r2SCAN predicts that Sc4AsP2Se in P2/m has an unscreened Drude plasma frequency ħω_p of 3.87 eV, a minimum unscreened plasma energy over polarizations of 3.75 eV, a position of the lowest plasmon resonance of 17.97 eV, a solar-weighted absorptance of an optically thick sample of 61 %, a T_vis of a 10 nm film of 40 % and a width of the hyperbolic frequency range of 0.00 eV.

r2SCAN predicts that Sc3GeTe2 in C2/c has an unscreened Drude plasma frequency ħω_p of 3.26 eV, a minimum unscreened plasma energy over polarizations of 2.92 eV, a position of the lowest plasmon resonance of 0.89 eV, an above-plasmon transparency window width of 0.00 eV, a solar-weighted absorptance of an optically thick sample of 60 % and a T_vis of a 10 nm film of 36 %.